Task: estimate the HSE06 result for Mg2MnWO6 [R3].
Answer: total spin moment 0.00 μB per formula unit

Q: What does r2SCAN+U+rVV10 give for CuMnBr4 [P2/m] (remark: the magnetic order is undecided)?
A: The magnetic moment is 0.00 μB per formula unit.

Q: What does r²SCAN give for K2Li2US4 [C2/m]?
A: The magnetic moment per formula unit is 2.00 μB.

Q: What does r2SCAN+rVV10 give for NaH2PO4 [Fdd2]?
A: The total magnetic moment is 0.00 μB/formula unit.